Simulation summary

Ba2HfOS3 (space group Immm), +1% biaxial strain parallel to (001) by evGW0@r2SCAN -> calculated smallest direct gap 3.265 eV
BeGeAs2 (space group I-42d) by HSE06+D3 -> calculated least direct gap 1.60 eV, density 5.08 g/cm³
ZrPtS3Se (space group Pm) by GW (G0W0 from HSE06) -> calculated band gap 1.8 eV
SrCuSeF(101) surface (space group P4/nmm), terminated by Sr over CuF, from the bulk band edges by HSE -> surface ionization energy 3.0 eV